Computed values

compound, symmetry, case, functional, change of the net moment by a vacancy [μB]
Ni3Zn, "Pm-3m, #221", neutral vacant Zn site (Va_Zn), r²SCAN, 0.87
CaY2Te3, "P-3m1, #164", neutral vacant Te site (Va_Te), r2SCAN+rVV10, 0.00
C11b Zr2Pd, -, neutral vacant Pd site (Va_Pd), r²SCAN, 0.00
PbIn6Hf(BO3)8, R-3, neutral O vacancy, r²SCAN, 0.00
InGeS3, "P-31m, #162", neutral vacant S site (Va_S), r2SCAN+rVV10, 0.00
Y7Co6Al5, "C2/m, #12", neutral vacant Y site (Va_Y), r²SCAN, 0.23
TlCu3Se2, "C2/m, #12", neutral vacant Cu site (Va_Cu), r²SCAN, 0.00
Li4Be3V3O12Cl, "P-43n, #218", neutral vacant O site (Va_O), r2SCANh, 0.00
Mg3Al14O24, "Cm, #8", neutral vacant O site (Va_O), HSE, 0.00
CsCdAuS2, "Cmme, #67", neutral vacant Cd site (Va_Cd), r2SCANh, 0.00